Calculated properties

BGeO5P [Pna21, #33]
functional: r2SCAN+rVV10
net magnetic moment: 0.00 μB/formula unit

Al2CoSc4Zn [R-3m, #166]
functional: GGA-PBEsol
remark: another spin order may be lower
net magnetic moment: 0.52 μB per formula unit

MnMoP2 [P63/mmc, #194]
functional: AM05+SOC
remark: other calculations of this phase find no net moment
net moment: 1.73 μB/formula unit

As4BeSn2Zn [I-4, #82]
functional: r²SCAN
total magnetic moment: 0.00 μB per formula unit

Bi2I4O [P-1, #2]
functional: r2SCAN+rVV10
net magnetic moment per f.u.: 0.00 μ_B

MgCoFe2B [P4/mmm]
functional: vdW-DF
remark: another spin order may be lower
net moment: 4.11 μB/formula unit

MnNa2S4Sn [I-4, #82]
functional: r2SCAN+rVV10
remark: doubtful: it relaxed to a cell whose proportions differ from the given one's by over 8%
net moment: 0.00 μB/formula unit

InO4V2 [I41/amd, #141]
functional: r²SCAN
magnetic moment: 0.00 μB/formula unit

MgS2Zn [I-42d, #122]
functional: r2SCANh
magnetic moment: 0.00 μB per formula unit

Al6Ti3Zn [Cmmm, #65]
functional: r²SCAN
total magnetization: 0.00 μB per formula unit

CoCs2I4 [Pnma, #62]
functional: r2SCAN+U+rVV10
magnetic moment: 0.00 μB per formula unit

CaCuFSb [P4/nmm, #129]
functional: r²SCAN
net moment: 0.00 μB/formula unit

As2CrK2Na [C2/m, #12]
functional: r²SCAN
net moment per formula unit: 3.0 μB

Ag33Rb4 [P-3, #147]
functional: r2SCAN+rVV10
total magnetic moment: 0.00 μB/formula unit

CdMg2Se5Zn2 [Imm2, #44]
functional: HSEsol
net magnetic moment: 0.00 μB/formula unit

As7Cu9Mn3Nd2 [P-6, #174]
functional: r²SCAN
remark: 4f moments left out; the magnetic order is undecided
net magnetic moment: 4.85 μB/formula unit

Al2BeN4Si [C2221, #20]
functional: r²SCAN
total spin moment per formula unit: 0.00 μB

Nb4NiP [P4/mcc, #124]
functional: r²SCAN
magnetic moment: 0.00 μB per formula unit

AuCFeY2 [P4/mmm, #123]
functional: r²SCAN
total spin moment: 0.00 μB/formula unit

Ba2HfS6V [Fm-3m, #225]
functional: r²SCAN
magnetic moment: 1.02 μB/formula unit

Fe5Sn [P2/m, #10]
functional: GGA-PBEsol
remark: another spin order may be lower
net magnetic moment: 10.43 μB per formula unit

C2CrMn2Ti2 [I4/mmm, #139]
functional: GGA-PBEsol
total magnetic moment: 2.26 μB per formula unit

B6As [R-3m]
functional: HSE06+D3
total magnetic moment per formula unit: 0.00 μB

tristrontium aluminate (Sr3Al2O6) [P21/c, #14]
functional: r²SCAN
net magnetic moment: 0.00 μB/formula unit

Cr3NZn2 [P4132, #213]
functional: r²SCAN
remark: the magnetic order is undecided
magnetic moment: 2.99 μB/formula unit

K2O3Pb2 [I213, #199]
functional: r2SCAN+rVV10
magnetic moment per formula unit: 0.00 μB

LiNb2O5 [P-1, #2]
functional: r²SCAN
total spin moment per formula unit: 0.00 μB

CoMnNi2 [P2/m, #10]
functional: optB88-vdW
remark: another spin order may be lower
total magnetic moment: 4.74 μB per formula unit

AsFe2I8 [Cm, #8]
functional: r2SCAN+U+rVV10
total spin moment: 0.00 μB per formula unit

Bi2O5S [Pc, #7]
functional: r²SCAN
magnetic moment: 0.00 μB/formula unit

GePt8Rh3 [P-3m1, #164]
functional: r²SCAN
remark: the magnetic order is undecided
total magnetic moment: 2.77 μB/formula unit

Co3Fe2Ir7 [Cmmm, #65]
functional: HSE
remark: another spin order may be lower
total magnetic moment per formula unit: 14.66 μB